Simulation summary

[r2SCAN+rVV10] RbLiCl2 (I4/mcm): volume of the conventional unit cell = 391.2 Å³, number of atoms in the cell = 16